First-principles data

wurtzite ZnS; r2SCAN; unit cell volume (Z = 2) 78.29 Å³; volume per atom 19.57 Å³